Computed values

1. SnGeF2I2 [R-3m]: DFT-LDA unit cell volume (hexagonal axes, 18 atoms) 423.8 Å³
2. Y₆Ag₅Tl [Cmmm]: r²SCAN unit cell volume (Z = 2) 586.1 Å³
3. Ti3CrN4 [Cmmm]: MACE-MPA-0 (machine-learned potential) unit cell volume (Z = 2) 147.2 Å³
4. Ag₅Pd₃ [P2/m]: r2SCAN+rVV10 unit cell volume (Z = 1) 127.9 Å³
5. Sr16Ca7HfGeW7O48 [P1]: r2SCANh unit cell volume (Z = 1) 1106 Å³
6. Mg₆Ga₂N [Fm3̄m]: GGA-PBEsol unit cell volume (36 atoms) 630.6 Å³, volume per atom 17.52 Å³
7. Al6BAs7 [R3m]: PET-MAD-S 1.6 (machine-learned potential) unit cell volume (hexagonal axes) 908.9 Å³, number of atoms in the cell 42, volume per atom 21.64 Å³
8. CsLi₂TaS₄ [Ama2]: r2SCAN+rVV10 unit cell volume (32 atoms) 883.5 Å³, volume per atom 27.61 Å³
9. Ti₄SnPN₂ [P6̄m2]: PET-OMat-S (machine-learned potential) unit cell volume (Z = 1) 107.0 Å³, volume per atom 13.38 Å³
10. MgPb₄S₅ [Immm]: GGA-PBEsol unit cell volume (Z = 2) 483.6 Å³
11. Cu₃ScIr₂O₆ [P6₃/mcm]: r²SCAN unit cell volume 290.6 Å³, number of atoms in the cell 24
12. AgLaZnIn₂ [I4mm]: vdW-DF3-opt1 unit cell volume 229.4 Å³, number of atoms in the cell 10
13. Sr₉PN₅ [Cm]: PET-OMat-S (machine-learned potential) unit cell volume (30 atoms) 720.2 Å³
14. HfPdAl [Pnma]: r²SCAN unit cell volume (12 atoms) 208.1 Å³
15. L21 ScPd₂In: LAK unit cell volume (Z = 4) 297.1 Å³
16. Cs2HgO2 [I4/mmm]: GGA-PBEsol unit cell volume 269.3 Å³, number of formula units Z 2
17. HoAu₃ [Pmmn]: revTPSS unit cell volume (8 atoms) 151.4 Å³
18. Rb₂Cr₂UTe₆ [C2/m]: r2SCAN+rVV10 unit cell volume (Z = 2) 764.5 Å³
19. Fe₄Co₅Ni [Cmmm]: GGA-PBEsol unit cell volume 218.9 Å³, number of atoms in the cell 20
20. Ti3Nb2Co [P4/mmm]: r²SCAN unit cell volume (Z = 1) 95.86 Å³
21. copper(I) phosphide (Cu₃P) [Pm3̄m]: HSE unit cell volume 85.51 Å³, number of atoms in the cell 4
22. Al₄NP₂As [Pmm2]: r2SCAN+SOC unit cell volume (Z = 1) 143.2 Å³
23. NaPdO6Br [P312]: r2SCAN+D3(BJ)-ATM unit cell volume 108.8 Å³, number of formula units Z 1
24. WMoS₄ [Cm]: DFT-LDA unit cell volume 202.4 Å³, number of formula units Z 2